Computed values

- MgInGe (P-62m): r2SCAN meta-GGA conventional cell volume 194.8 Å³, number of formula units Z 3
- Sc3PdSi3 (Pnma, #62): r2SCAN meta-GGA conventional cell volume (Z = 4) 485.5 Å³, volume per atom 17.34 Å³
- In2AlP2Sb (Imm2, #44): r2SCAN meta-GGA conventional cell volume (12 atoms) 321.0 Å³
- B1 AgBr: r2SCAN meta-GGA conventional cell volume 193.7 Å³, number of formula units Z 4
- Ba2CdO3 (I4/mmm): GGA-PBEsol conventional cell volume (12 atoms) 221.5 Å³
- Cd(OH)2·H2O (Cmc21): r2SCAN+D3 conventional cell volume 279.4 Å³, number of atoms in the cell 32, volume per atom 8.730 Å³
- GeSi4C5 (R3m, #160): GFN1-xTB (tight binding) conventional cell volume (hexagonal axes) 344.4 Å³, number of atoms in the cell 30
- Zn7CuO8 (P4/mmm, #123): r2SCAN meta-GGA conventional cell volume 154.6 Å³, number of atoms in the cell 16
- Pb3SnO8 (P3221): r2SCAN meta-GGA conventional cell volume (36 atoms) 591.5 Å³
- Au8Ag3Ga2 (Cmmm, #65): GGA-PBEsol conventional cell volume (Z = 2) 475.5 Å³
- SbP2 (C2/m, #12): r2SCAN+rVV10 conventional cell volume (Z = 4) 287.3 Å³, volume per atom 23.94 Å³
- Ca7Au3 (Pbca, #61): r2SCAN meta-GGA conventional cell volume (80 atoms) 2498 Å³, volume per atom 31.23 Å³
- ScTaP2 (R-3m, #166): r2SCAN+SOC conventional cell volume (hexagonal axes, Z = 3) 205.1 Å³, volume per atom 17.09 Å³
- YTiSb (P4/nmm, #129): r2SCAN meta-GGA conventional cell volume 139.8 Å³, number of atoms in the cell 6
- BiTeS2O (P4/nmm, #129): r2SCAN meta-GGA conventional cell volume (10 atoms) 209.0 Å³
- CaMnNiP2 (I-4m2, #119): r2SCAN meta-GGA (remark: doubtful: it relaxed to a cell whose proportions differ from the given one's by over 8%) conventional cell volume (10 atoms) 153.8 Å³
- Be6S5O (P31m): rVV10 conventional cell volume 157.4 Å³, number of atoms in the cell 12
- Cd(OH)Cl (P6_3mc, #186): r2SCAN+rVV10 conventional cell volume 117.8 Å³, number of atoms in the cell 8
- RaNb8O14 (Pbam, #55): r2SCAN meta-GGA conventional cell volume (Z = 2) 579.6 Å³
- Pd3Ga2B (Pmm2, #25): HSE06 hybrid DFT conventional cell volume 83.20 Å³, number of atoms in the cell 6, volume per atom 13.87 Å³
- Cu2SnGeO6 (R3, #146): SevenNet-0 (machine-learned potential) conventional cell volume (hexagonal axes, 30 atoms) 335.4 Å³, volume per atom 11.18 Å³
- Tl9Te7 (I4/m): r2SCAN+rVV10 conventional cell volume (32 atoms) 1024 Å³, volume per atom 32.00 Å³
- Hf2CO (P-3m1, #164): GGA-PBE conventional cell volume (4 atoms) 49.39 Å³
- L12 NiAu3 (Pm-3m, #221): r2SCAN meta-GGA conventional cell volume 63.16 Å³, number of formula units Z 1